First-principles data

r2SCAN+rVV10 gives a (11-20)-oriented RhSc6NaI12 surface (R-3) a ΔE$_{ads}$(CO) with the XC functional of this run of -0.74 eV and a bond length of adsorbed CO of 1.127 Å.